First-principles data

r2SCAN+rVV10 run on Pm-3m BaZrO3(100) on P63/mmc Ti(10-10) (remark: this method missed its lab check) finished: film electronic permittivity (out-of-plane) = 4.53